MgSrI4 in P2/m, #10
functional: r²SCAN+rVV10
electron mass within layers: 0.33 m_e
electron density of states mass: 0.41 m_e
effective density of conduction states at 300 K: 6.6e+18 per cm³
distance to the next conduction band: 0.73 eV
hole mass: 0.96 m_e
hole mass within layers: 2.5 m_e